Calculated properties

Q: What does HSE03 give for monoclinic VSn2PtS7Te (space group Cm) (remark: another spin order may be lower)?
A: The magnetic moment is 1.83 μB per formula unit.

Task: estimate the DFT-r2SCAN result for Y2Be2SiO7 (space group P21).
Answer: net moment 0.00 μB/formula unit

Q: What does r²SCAN+rVV10 give for tetragonal Li2HgSiO4 (space group I-42m)?
A: The total spin moment is 0.00 μB per formula unit.

Q: What does DFT-r2SCAN give for KCuMgSiS4 (space group Pc)?
A: The total magnetic moment per formula unit is 0.00 μ_B.

Q: What does DFT-HSE06 give for orthorhombic CuSiO3 (copper(II) metasilicate) (space group Pmma)?
A: The net magnetic moment is 1.0 μB/formula unit.

Task: estimate the DFT-r2SCAN result for tetragonal ThMnNiSi2 (space group P42/mmc).
Answer: total magnetic moment per formula unit 3.38 μ_B

Task: estimate the r²SCAN+rVV10 result for Co4Ti3Mn (space group Im-3m).
Answer: total spin moment per formula unit 6.71 μB

Q: What does optB86b-vdW give for MoBr2Cl2 (space group C2/m) (remark: other calculations of this phase find no net moment)?
A: The total magnetic moment is 0.78 μB/formula unit.

Q: What does DFT-r2SCAN give for tetragonal MgCuGe (space group P4/nmm)?
A: The total magnetic moment per formula unit is 0.00 μ_B.

Q: What does DFT-r2SCAN give for Na2SrCdBi2 (space group Pmc21)?
A: The total magnetic moment is 0.00 μB per formula unit.

Q: What does rSCAN give for Heusler MnRh2Sn (space group Fm-3m) (remark: other calculations of this phase find no net moment)?
A: The total spin moment per formula unit is 5.01 μB.

Task: estimate the DFT-r2SCAN result for tetragonal MnPd12Cu3 (space group P4/mmm).
Answer: magnetic moment 0.00 μB/formula unit